DFT results

| compound | space group | functional | width of hyperbolic range [eV] | mean interband ε2 from 800 to 2500 nm |
|---|---|---|---|---|
| Zn3CuMg | #63 | DFT-r2SCAN | 0.00 | 66 |
| ZnCu3Sr2Ge4 | #115 | DFT-r2SCAN | 0.00 | 26 |
| GaMgCa2N | #123 | DFT-r2SCAN | 0.26 | 16 |
| Zn6PtNi | #69 | DFT-r2SCAN | 0.00 | 36 |